DFT results

With PBE+D3(BJ), we obtain for a freestanding sheet of ordered InSe0.5S0.5 [R3m] (1 layer) a cleavage energy of 0.30 J/m2.